Calculated properties

When Sr₂HfSnO₆ (Fm3̄m, #225) is calculated with revPBE, the unit-cell volume (Z = 4) is 571.0 Å³ and the volume per atom is 14.28 Å³.
When Ag₂TlInS₄ (I4̄, #82) is calculated with M06-SX, the unit-cell volume (Z = 2) is 402.7 Å³.
When Ta₂CoIrGe₂ (Pmc2₁, #26) is calculated with MACE-MPA-0 (machine-learned potential), the unit-cell volume (Z = 2) is 178.0 Å³ and the volume per atom is 14.83 Å³.
We ran DFT-r2SCAN on KLi₆AsSe₂ (P4/nmm, #129) and found that its unit-cell volume is 367.6 Å³, its number of formula units Z is 2 and its volume per atom is 18.38 Å³.